First-principles data

Mg3TeO6 (space group R-3); G0W0 with the Bethe-Salpeter equation (from r2SCAN); lowest direct exciton energy (G0W0+BSE): 5.69 eV; computed electron–hole binding energy counted in the optical gap E_opt: 0.90 eV